Formula	Symmetry	Theory	Total spin moment per formula unit [μB]
GaCuHf	P6<sub>3</sub>/mmc, hexagonal	MS2	0.00